CoMn3(PO4)4 (space group Pm, #6) was studied in r2SCAN+U shifted to the HSE06 gap, where its theoretical onset energy in excess of the band gap Eg equals 0.15 eV, its direct-transition absorption onset at α = 10 × 10⁴ cm⁻¹ equals 2.81 eV, its α_dir(589 nm) equals 0.00 per μm and its theoretical maximum power conversion efficiency of a 0.5 μm thick solar cell from direct absorption equals 14.4 %.
CuScSe2 (space group P3m1, #156) was studied in r2SCAN shifted to the HSE06 gap, where its theoretical onset energy in excess of the band gap Eg equals 0.69 eV, its direct-transition absorption onset at α = 10 × 10⁴ cm⁻¹ equals 2.40 eV, its α_dir(589 nm) equals 0.00 per μm and its theoretical maximum power conversion efficiency of a 0.5 μm thick solar cell from direct absorption equals 11.0 %.
K3PuV2O8 (space group P-3m1, #164) was studied in r2SCAN shifted to the HSE06 gap, where its theoretical onset energy in excess of the band gap Eg equals 0.09 eV, its direct-transition absorption onset at α = 10 × 10⁴ cm⁻¹ equals 2.44 eV, its α_dir(589 nm) equals 0.00 per μm and its theoretical maximum power conversion efficiency of a 0.5 μm thick solar cell from direct absorption equals 15.7 %.
RuP3O9 (space group C2/c, #15) was studied in r2SCAN shifted to the HSE06 gap, where its theoretical onset energy in excess of the band gap Eg equals 0.02 eV, its direct-transition absorption onset at α = 10 × 10⁴ cm⁻¹ equals 3.71 eV, its α_dir(589 nm) equals 0.00 per μm and its theoretical maximum power conversion efficiency of a 0.5 μm thick solar cell from direct absorption equals 6.9 %.
Ag2CdSiSe3S (space group Cm, #8) was studied in r2SCAN+rVV10 shifted to the HSE06 gap, where its theoretical onset energy in excess of the band gap Eg equals 0.20 eV, its direct-transition absorption onset at α = 10 × 10⁴ cm⁻¹ equals 2.98 eV, its α_dir(589 nm) equals 2.8 per μm and its theoretical maximum power conversion efficiency of a 0.5 μm thick solar cell from direct absorption equals 23.8 %.
Within r2SCAN shifted to the HSE06 gap, SrEu(OH)2Br2 (space group Cm, #8) is found to have a theoretical onset energy in excess of the band gap Eg of 0.65 eV, a direct-transition absorption onset at α = 10 × 10⁴ cm⁻¹ of 3.63 eV, an α_dir(589 nm) of 0.00 per μm and a theoretical maximum power conversion efficiency of a 0.5 μm thick solar cell from direct absorption of 3.8 %.
CsNi(SeO4)2 (space group R-3, #148) was studied in r2SCAN+U shifted to the HSE06 gap, where its theoretical onset energy in excess of the band gap Eg equals 0.07 eV, its direct-transition absorption onset at α = 10 × 10⁴ cm⁻¹ equals 2.57 eV, its α_dir(589 nm) equals 0.00 per μm and its theoretical maximum power conversion efficiency of a 0.5 μm thick solar cell from direct absorption equals 13.6 %.
HfZrRh2Sb2 (space group R3m) was studied in r2SCAN shifted to the HSE06 gap, where its theoretical onset energy in excess of the band gap Eg equals 0.94 eV, its direct-transition absorption onset at α = 10 × 10⁴ cm⁻¹ equals 2.50 eV, its α_dir(589 nm) equals 0.0060 per μm and its theoretical maximum power conversion efficiency of a 0.5 μm thick solar cell from direct absorption equals 7.9 %.
K2VCl6 (space group Immm) was studied in r2SCAN+U+rVV10 shifted to the HSE06 gap, where its theoretical onset energy in excess of the band gap Eg equals 0.45 eV, its direct-transition absorption onset at α = 10 × 10⁴ cm⁻¹ equals 2.74 eV, its α_dir(589 nm) equals 0.00 per μm and its theoretical maximum power conversion efficiency of a 0.5 μm thick solar cell from direct absorption equals 7.2 %.
NaInBr3 (space group R3, #146) was studied in r2SCAN+rVV10 shifted to the HSE06 gap, where its theoretical onset energy in excess of the band gap Eg equals 0.21 eV, its direct-transition absorption onset at α = 10 × 10⁴ cm⁻¹ equals 2.71 eV, its α_dir(589 nm) equals 0.00 per μm and its theoretical maximum power conversion efficiency of a 0.5 μm thick solar cell from direct absorption equals 6.8 %.
Rb2MnTiS4 (space group Fddd) was studied in r2SCAN+rVV10 shifted to the HSE06 gap, where its theoretical onset energy in excess of the band gap Eg equals 0.51 eV, its direct-transition absorption onset at α = 10 × 10⁴ cm⁻¹ equals 3.57 eV, its α_dir(589 nm) equals 0.00 per μm and its theoretical maximum power conversion efficiency of a 0.5 μm thick solar cell from direct absorption equals 5.7 %.
AuAlTe2 (space group P42/m, #84) was studied in r2SCAN+rVV10 shifted to the HSE06 gap, where its theoretical onset energy in excess of the band gap Eg equals 0.53 eV, its direct-transition absorption onset at α = 10 × 10⁴ cm⁻¹ equals 3.38 eV, its α_dir(589 nm) equals 0.00 per μm and its theoretical maximum power conversion efficiency of a 0.5 μm thick solar cell from direct absorption equals 4.2 %.